DFT results

formula	symmetry	method	wavelength (dip in reflectance) [nm]	reflectance (dip in reflectance) [%]
Sr2IrN	P4/mmm	r2SCAN+rVV10	690	40